Simulation summary

With HSE06, we obtain for CuNi₂Zr (I4/mmm) a cell volume (8 atoms) of 106.5 Å³. Calculations on Hf2CP (P63/mmc) with HISS+SOC yield a unit-cell volume of 120.2 Å³ and a number of atoms in the cell of 8. With EAM (force field), we obtain for AlAg (Pmmn) (remark: doubtful: it relaxed to a cell whose proportions differ from the given one's by over 8%) a volume of the conventional unit cell (Z = 2) of 66.77 Å³ and a volume per atom of 16.69 Å³. With r²SCAN, we obtain for Au₃Y₂Si (Pmm2) a cell volume V (Z = 1) of 125.5 Å³. With r2SCAN+U, we obtain for KNiAuF6 (I-4m2) a cell volume V of 290.0 Å³, a number of atoms in the cell of 18 and a volume per atom of 16.11 Å³. With AM05, we obtain for Al₂Pt₂Rh (P3̄m1) a volume of the unit cell of 74.28 Å³, a number of atoms in the cell of 5 and a volume per atom of 14.86 Å³. Calculations on ScInY2O6 (R3) with SevenNet-l3i5+D3(BJ) (machine-learned potential) yield a unit-cell volume (hexagonal axes) of 401.2 Å³ and a number of formula units Z of 3. Calculations on Hg₂Cd₂MgSe₅ (R3m) with PET-OMat-S+D3(BJ) (machine-learned potential) yield a volume of the conventional unit cell (hexagonal axes, 30 atoms) of 853.1 Å³. Calculations on NbHfC₂ (P4/mmm) with PBE yield a conventional cell volume of 47.54 Å³, a number of formula units Z of 1 and a volume per atom of 11.89 Å³. With MACE-MPA-0 (machine-learned potential), we obtain for NiCu5 (P4/mmm) a unit-cell volume (Z = 1) of 71.13 Å³. Calculations on Tc₃ScCu₃YO₁₂ (R3̄) with r2SCAN+U+rVV10 yield a cell volume V (hexagonal axes, 60 atoms) of 639.0 Å³. Calculations on BN (P6̄m2) with LDA yield a unit cell volume (4 atoms) of 34.08 Å³. Calculations on Cu₃Ti (Pm3̄m) with PBEsol yield a cell volume (Z = 1) of 51.35 Å³. Calculations on fcc Ag with CHGNet 0.3.0 (machine-learned potential) yield a unit cell volume (4 atoms) of 71.94 Å³ and a volume per atom of 17.98 Å³. With r²SCAN, we obtain for Ca₂BaNP (P4/mmm) a cell volume V of 123.3 Å³ and a number of formula units Z of 1. Calculations on PtRaI₆ (R3̄) with r2SCAN+rVV10 yield a cell volume (hexagonal axes) of 987.4 Å³ and a number of atoms in the cell of 24.